Computed values

* BaSr2CaCu [#123]: DFT (r2SCAN) field gradient Vzz (Cu) 2.93 ×10²¹ V/m², field gradient's asymmetry (Cu) 0.00, quadrupole coupling size (Cu) 15.6 MHz, highest NQR line (Cu) 7.80 MHz
* ZnTa2(P2O7)3 [#14]: DFT (r2SCAN) field gradient Vzz (Zn) 2.43 ×10²¹ V/m², field gradient's asymmetry (Zn) 0.53, quadrupole coupling size (Zn) 7.17 MHz, highest NQR line (Zn) 2.05 MHz, field gradient Vzz (Ta) -5.19 ×10²¹ V/m², field gradient's asymmetry (Ta) 0.77
* ScWMn4 [F-43m]: DFT (r2SCAN) field gradient Vzz (Mn) 1.62 ×10²¹ V/m², field gradient's asymmetry (Mn) 0.79, quadrupole coupling size (Mn) 13.0 MHz, highest NQR line (Mn) 3.55 MHz
* CaB2O4 [Pbcn]: DFT (r2SCAN) field gradient Vzz (Ca) -2.30 ×10²¹ V/m², field gradient's asymmetry (Ca) 0.24, quadrupole coupling size (Ca) 2.27 MHz, highest NQR line (Ca) 0.484 MHz, field gradient Vzz (B) 2.58 ×10²¹ V/m², field gradient's asymmetry (B) 0.54
* C24H20BCs [I-42m]: r²SCAN+rVV10 field gradient Vzz (Cs) -4.37 ×10²¹ V/m², field gradient's asymmetry (Cs) 0.00, quadrupole coupling size (Cs) 0.363 MHz, highest NQR line (Cs) 0.078 MHz, field gradient Vzz (B) 0.049 ×10²¹ V/m², field gradient's asymmetry (B) 0.00
* Rb2TeSe [#62]: r²SCAN+rVV10 field gradient Vzz (Se) -26.3 ×10²¹ V/m², field gradient's asymmetry (Se) 0.64
* Sc4CoIr2Zn [#166]: DFT (r2SCAN) field gradient Vzz (Co) 0.50 ×10²¹ V/m², field gradient's asymmetry (Co) 0.00, quadrupole coupling size (Co) 5.06 MHz, highest NQR line (Co) 1.08 MHz, field gradient Vzz (Zn) -0.55 ×10²¹ V/m², field gradient's asymmetry (Zn) 0.00
* AuSbTe [#14]: r²SCAN+rVV10 field gradient Vzz (Sb) 21.1 ×10²¹ V/m², field gradient's asymmetry (Sb) 0.24, quadrupole coupling size (Sb) 277 MHz, highest NQR line (Sb) 82.1 MHz, field gradient Vzz (Te) 26.5 ×10²¹ V/m², field gradient's asymmetry (Te) 0.60
* Y2Co2GeSiC [Cm]: DFT (r2SCAN) field gradient Vzz (Ge) 8.76 ×10²¹ V/m², field gradient's asymmetry (Ge) 0.11, quadrupole coupling size (Ge) 41.5 MHz, highest NQR line (Ge) 6.91 MHz, field gradient Vzz (Si) 4.13 ×10²¹ V/m², field gradient's asymmetry (Si) 0.12
* Ag2Au4In [#139]: DFT (r2SCAN) field gradient Vzz (Ag) -1.04 ×10²¹ V/m², field gradient's asymmetry (Ag) 0.00, field gradient Vzz (In) 13.8 ×10²¹ V/m², field gradient's asymmetry (In) 0.00, quadrupole coupling size (In) 258 MHz, highest NQR line (In) 43.0 MHz
* Y2Ir5B4 [Fmmm]: DFT (r2SCAN) field gradient Vzz (Y) 6.58 ×10²¹ V/m², field gradient's asymmetry (Y) 0.84, field gradient Vzz (B) 0.93 ×10²¹ V/m², field gradient's asymmetry (B) 0.78, quadrupole coupling size (B) 0.917 MHz, highest NQR line (B) 0.502 MHz
* Na4Fe3AlO8 [#1]: r²SCAN+U field gradient Vzz (Al) 0.188 ×10²¹ V/m², field gradient's asymmetry (Al) 0.55, quadrupole coupling size (Al) 0.667 MHz, highest NQR line (Al) 0.190 MHz